First-principles data

Within PBEsol on HSE06 bands with spin–orbit coupling, rhombohedral TaS2H [R3m, No. 160] is found to have a one-third of the trace of the electron mobility tensor at 300 K of 249.2 cm² V⁻¹ s⁻¹, an in-plane (basal) electron mobility at 300 K of 243.3 cm² V⁻¹ s⁻¹, a c-axis electron mobility μn (300 K) of 260.9 cm² V⁻¹ s⁻¹, an isotropically averaged hole mobility (T = 300 K) of 104.0 cm² V⁻¹ s⁻¹, a basal-plane hole mobility at 300 K of 128.2 cm² V⁻¹ s⁻¹ and a μh (∥ c, 300 K) of 55.66 cm² V⁻¹ s⁻¹.

tetragonal MgGeN2 [I-42d, No. 122] (under biaxial strain of -2.4% in the (110) plane) was studied in PBEsol on HSE06 bands with spin–orbit coupling, where its one-third of the trace of the electron mobility tensor at 300 K equals 643.4 cm² V⁻¹ s⁻¹, its electron mobility at 300 K averaged over directions in the strained plane equals 605.3 cm² V⁻¹ s⁻¹, its μn (300 K, normal to strain plane) equals 719.6 cm² V⁻¹ s⁻¹ and its hole mobility μh normal to the plane of strain at 300 K equals 53.12 cm² V⁻¹ s⁻¹.

rhombohedral CdInPSe [R3m, No. 160] was studied in PBEsol on HSE06 bands with spin–orbit coupling, where its one-third of the trace of the electron mobility tensor at 300 K equals 1858 cm² V⁻¹ s⁻¹, its in-plane (basal) electron mobility at 300 K equals 1923 cm² V⁻¹ s⁻¹, its c-axis electron mobility μn (300 K) equals 1726 cm² V⁻¹ s⁻¹, its μe along the stress axis at 300 K equals 1726 cm² V⁻¹ s⁻¹, its mean electron mobility transverse to the applied stress at 300 K equals 1923 cm² V⁻¹ s⁻¹ and its isotropically averaged hole mobility (T = 300 K) equals 104.0 cm² V⁻¹ s⁻¹.